monoclinic Cu$_{2}$SiS$_{3}$ by PBEsol, with HSE06's band energies => relative contribution of acoustic phonons to the resistivity for conduction electrons, to the nearest 5 per cent 10 %, momentum relaxation time τ$_{m}$ of electrons 100 fs, electron mobility μ$_{e}$ along the most favorable axis, from full electron–phonon matrix elements 670 cm²/(V s), magnitude of the Seebeck coefficient at an electron concentration of 10¹⁸ cm⁻³ in that model 290 uV/K, electron density-of-states effective mass (HSE06) 0.31 m₀, electron weighted mobility μ$_{w}$ (mobility × DOS mass^(3/2)) 98 cm²/(V s)